- lithium orthovanadate (Pmn2<sub>1</sub>), at 300 K: r²SCAN lattice thermal conductivity κ<sub>L</sub> 16 W m-1 K-1, κ<sub>lat</sub> without phonon-isotope scattering 16 W m-1 K-1, lattice contribution to the thermal conductivity with 100 nm grains 11 W m-1 K-1, lattice contribution to the thermal diffusivity 5.8 mm²/s, ρc_v 2.79 MJ/(m³ K), heat-capacity-weighted anharmonic linewidth-to-frequency ratio in percent 1.2
- ZnSb<sub>2</sub> (P4<sub>1</sub>2<sub>1</sub>2): r²SCAN E<sub>f</sub> -0.09 eV atom⁻¹
- C<sub>6</sub>H<sub>8</sub>F<sub>4</sub>Hg<sub>2</sub>N<sub>2</sub> (P-1): r2SCAN+D3(BJ) E<sub>f</sub> -0.52 eV atom⁻¹
- Rh<sub>2</sub>AgSn (Fm-3m): r²SCAN density of states at the Fermi level with spin-orbit coupling 0.40 per eV per atom
- C10H8I2N2Zn (C2/c): r2SCAN+rVV10 magnitude of the Zn quadrupole coupling constant 10.5 MHz, frequency of the uppermost Zn NQR line 2.99 MHz, principal component of the electric field gradient at the iodine site 37.5 ×10²¹ V/m², I quadrupolar asymmetry parameter η<sub>Q</sub> 0.12, magnitude of the I quadrupole coupling constant 625 MHz, frequency of the uppermost I NQR line 187 MHz
- Pb<sub>4</sub>Sn<sub>2</sub>Ta<sub>2</sub>O<sub>13</sub> (Imm2): r²SCAN hull distance 0.0 meV atom⁻¹, cohesive energy per atom 5.48 eV atom⁻¹, calculated density 9.04 g/cm3, energy of formation including the spin-orbit interaction -2.058 eV atom⁻¹
- SbI<sub>3</sub>Br<sub>2</sub>Cl<sub>6</sub> (P-1): r2SCAN+rVV10 effective mass m<sub>n</sub>* for electrons 8° away from the c axis 1.6 m0, m<sub>n</sub>* at 11° to the bc-plane normal 2.6 m0, effective electron mass at 2° to the b* axis 7.4 m0
- Tb<sub>6</sub>ThSe<sub>8</sub> (Cmmm): r²SCAN (remark: 4f levels left out) calculated VBM–CBM gap 0.00 eV
- Ba<sub>2</sub>AgZrSe<sub>5</sub> (Cmc2<sub>1</sub>): r2SCAN+rVV10 E<sub>f</sub> -1.58 eV atom⁻¹
- CaHf(BO3)2 (R-3): PBE0 calculated smallest direct gap 7.75 eV, calculated electronic band gap E<sub>g</sub> with SOC included 7.73 eV, calculated density 4.94 g/cm3, energy above the convex hull of competing phases -2 meV atom⁻¹
- B2 RhIn, -3% biaxial strain in the (001) plane, other dimensions held: BEEF-vdW density of electronic states g(E) within roughly 0.2 eV on either side of the Fermi level 0.475 states/eV per atom, mean Fermi speed 4.858 10⁵ m/s, strain energy per atom 28.95 meV atom⁻¹, ⟨σ<sub>∥</sub>⟩ (tension positive) -9.663 GPa
- Ga<sub>3</sub>AlO<sub>6</sub> (P-1), gallium interstitial (Ga<sub>i</sub>): r2SCAN with HSE06 band edges (+1/0) charge transition level above the VBM 4.59 eV, (+1/0) charge transition level below the CBM 0.04 eV
- Pb2Zn2S3Se (R3m): PET-OMAD-S (machine-learned potential) lowest zone-center optical phonon frequency (negative if imaginary) -25.41 cm⁻¹
- Zr<sub>4</sub>GeP<sub>2</sub> (Cmcm): r²SCAN 4d orbital population per Zr atom (occupied states) 3.1, zirconium 4d band centre (filled states only, Fermi level at zero) -2.50 eV, 4s orbital population per Ge atom (occupied states) 1.4, germanium 4s band centre (filled states only, Fermi level at zero) -8.87 eV, 4p orbital population per Ge atom (occupied states) 3.1, germanium 4p band centre (filled states only, Fermi level at zero) -2.67 eV
- Ti<sub>2</sub>V<sub>2</sub>C<sub>3</sub> (C2/m): r²SCAN (remark: metallic, and in good metals electrons carry most of the heat) κ<sub>e</sub> (Wiedemann–Franz, 300 K) 38 W m-1 K-1, B/G ratio 1.37, longitudinal sound velocity v<sub>L</sub> 9.07 km/s, S-wave velocity V<sub>S</sub> 5.52 km/s, average acoustic velocity 6.10 km/s, Debye temp. 822 K, amorphous limit of the lattice thermal conductivity 2.3 W m-1 K-1
- Y<sub>6</sub>N<sub>5</sub> (C2/m): r²SCAN ρλ along the worst axis 35.2 ×10⁻¹⁶ Ω m²
- K<sub>3</sub>Ag<sub>2</sub>PdF<sub>9</sub> (P-3m1): r²SCAN in-plane (ab) electron effective mass 0.58 m0, electron effective mass along c 1.4 m0
- Y<sub>4</sub>N<sub>3</sub>F<sub>3</sub> (I2<sub>1</sub>3): r²SCAN calculated density 4.71 g/cm3, energy above the convex hull of competing phases 189 meV atom⁻¹, cohesive energy per atom 6.12 eV atom⁻¹
- Ca<sub>2</sub>TeSe (R-3m): r2SCAN+rVV10 and r2SCAN dimensionless Fröhlich coupling strength for electrons 1.23, electron polaron binding energy E<sub>p</sub> 38 meV, polaron-renormalized electron effective mass 0.48 m0, α<sub>h</sub> 1.36, stabilisation energy of the hole polaron 42 meV, hole effective mass including the polaron correction 0.72 m0
- double perovskite Sr<sub>2</sub>InOsO<sub>6</sub>: r2SCAN and HSE06 static dielectric constant κ 17.3
- CaIn<sub>2</sub>ZrO<sub>6</sub> (R3): r²SCAN (remark: signs depend on the cell's orientation) electronic contribution to the electro-optic coefficient r33 0.07 pm/V, electronic contribution to the electro-optic coefficient r11 -0.44 pm/V, electronic contribution to the electro-optic coefficient r13 -0.04 pm/V, electronic contribution to the electro-optic coefficient r51 -0.04 pm/V, electronic contribution to the electro-optic coefficient r41 0.00 pm/V, electronic contribution to the electro-optic coefficient r22 -0.25 pm/V
- TaNb<sub>2</sub>WSe<sub>8</sub> (Imm2): rev-vdW-DF2 density of electronic states g(E) within roughly 0.4 eV on either side of the Fermi level 0.617 states/eV per atom
- TiSnS<sub>3</sub> (Pnma): r2SCAN+rVV10 shifted to the HSE06 gap calculated E<sub>onset</sub> − E<sub>g</sub> 0.21 eV, direct absorption onset at α = 10 μm⁻¹ 1.73 eV, direct absorption coefficient at 589 nm 40 per μm, ideal solar cell efficiency for a 0.5 μm thick absorber with direct absorption only 23.3 %
- non-crystalline (In<sub>2</sub>O<sub>3</sub>)<sub>0.429</sub>(SnO<sub>2</sub>)<sub>0.429</sub>(ZnO)<sub>0.143</sub>: r2SCAN+rVV10 (remark: a learned potential made the glass; this method failed its lab check; its conductivities tend to be low) Allen–Feldman (AF) thermal conductivity at T = 300 K 0.809 W m-1 K-1, thermal diffusivity (300 K) 0.323 mm²/s
- ScNbGe (I4/mmm): r²SCAN plasma frequency 3.18 eV, √⟨v_F²⟩ 3.08 ×10⁵ m/s, ρ<sub>0</sub> × λ 16.9 ×10⁻¹⁶ Ω m², lowest Drude plasma frequency 2.08 eV, maximum plasma energy ħω_p 3.61 eV, best-axis ρλ 13.2 ×10⁻¹⁶ Ω m²
- Sc5PdAl4 (P4/mmm): r²SCAN E<sub>f</sub> -0.59 eV atom⁻¹
- MoZnGa2 (I4/mmm): r²SCAN principal component of the electric field gradient at the molybdenum site -10.1 ×10²¹ V/m², Mo quadrupolar asymmetry parameter η<sub>Q</sub> 0.00, magnitude of the Mo quadrupole coupling constant 5.37 MHz, frequency of the uppermost Mo NQR line 1.61 MHz, principal component of the electric field gradient at the zinc site 7.38 ×10²¹ V/m², Zn quadrupolar asymmetry parameter η<sub>Q</sub> 0.00
- Bi3GaS6 (Cmc21), Fe on Ga's site, in the growth that favours it most: r2SCAN+rVV10 with HSE06 band edges (remark: further charges may be stable) defect formation energy at the valence band maximum (q = +3) -0.72 eV, defect formation energy at the valence band maximum (q = +2) -0.29 eV, defect formation energy at the valence band maximum (q = +1) 0.12 eV, defect formation energy at the valence band maximum (q = 0) 0.54 eV, defect formation energy at the valence band maximum (q = -1) 2.14 eV, defect formation energy at the valence band maximum (q = -2) 4.41 eV
- ScCrC<sub>2</sub> (P6<sub>3</sub>/mmc): r²SCAN magnitude of the Cr quadrupole coupling constant 20.3 MHz, frequency of the uppermost Cr NQR line 10.2 MHz, principal component of the electric field gradient at the carbon site 0.80 ×10²¹ V/m², C quadrupolar asymmetry parameter η<sub>Q</sub> 0.07
- Sc<sub>2</sub>Hf<sub>2</sub>Sn<sub>2</sub>N (I4/mmm): r²SCAN λ at the reflectance dip 690 nm, reflectance at the dip 45 %
- CdSb2 (I4122), at 300 K: r2SCAN+rVV10 percentage ratio of third-order to harmonic forces under classical thermal sampling 20, % of heat-carrying phonon scattering from 4ph processes 14, coherences' conductivity κ<sub>C</sub> as a percentage of total lattice thermal conductivity 5
- interface between crystalline Nb<sub>3</sub>Mo and a-Al<sub>2</sub>O<sub>3</sub>, interfacial oxygen 7 nm⁻²: r2SCAN with HSE06 band edges (remark: a learned potential made the glass; doubtful) barrier height Φ<sub>Bp</sub> 4.47 eV